{"formula": "chromium diarsenide", "sg": "#34", "xc": "GGA-PBEsol", "unit cell volume (Z = 2) [Å³]": 101.1}
{"formula": "In3GaSbAs3", "sg": "#160", "xc": "MACE-MPA-0 (machine-learned potential)", "unit cell volume (hexagonal axes) [Å³]": 713.7, "number of formula units Z": 3, "volume per atom [Å³]": 29.74}
{"formula": "Ta3Bi4", "sg": "#139", "xc": "r²SCAN", "unit cell volume (Z = 2) [Å³]": 370.8, "volume per atom [Å³]": 26.48}
{"formula": "Li16Ni4SiO4(PO4)7", "sg": "#1", "xc": "r2SCAN+U", "unit cell volume [Å³]": 643.2, "number of formula units Z": 1, "volume per atom [Å³]": 10.72}